tetragonal Cs2TeCl4I2 (space group No. 139); r2SCAN; unit cell volume (Z = 2): 679.0 Å³; volume per atom: 37.72 Å³
monoclinic InScAl2N4 (indium scandium aluminum nitride) (space group No. 6); PBEsol; unit cell volume: 99.96 Å³; number of formula units Z: 1; volume per atom: 12.49 Å³
orthorhombic Rh2GeAs (space group No. 26); HSE06; unit cell volume: 120.4 Å³; number of atoms in the cell: 8
tetragonal AgAlO2 (silver aluminum oxide) (space group No. 122); MACE-MPA-0+D3(BJ) (machine-learned potential); unit cell volume (Z = 4): 205.0 Å³
Ti2IrGa3 (space group P63/mmc); r2SCAN; unit cell volume: 182.5 Å³; number of formula units Z: 2
tetragonal MgBeHg2Te4 (magnesium beryllium mercury telluride) (space group No. 121); LDA; unit cell volume: 475.8 Å³; number of formula units Z: 2
tetragonal Mg-Nb-Rh compound Mg2NbRh3 (space group No. 123); r2SCAN; unit cell volume (6 atoms): 92.16 Å³
triclinic C4H14N2O16Se6Zn2 (space group No. 2); r2SCAN+rVV10; unit cell volume: 460.2 Å³; number of formula units Z: 1; volume per atom: 10.46 Å³
CdZnSiS4 (space group Imma); PET-MAD-S 1.6+D3(BJ) (machine-learned potential); unit cell volume: 534.8 Å³; number of formula units Z: 4; volume per atom: 19.10 Å³
Co3Ge4 (space group Pnma); r2SCAN; unit cell volume: 378.0 Å³; number of formula units Z: 4
tetragonal BeLiAgGeS4 (space group No. 82); PBEsol; unit cell volume (16 atoms): 296.3 Å³
trigonal Ru-Ir-Co compound RuIrCo (space group No. 156); PBEsol; unit cell volume (3 atoms): 38.24 Å³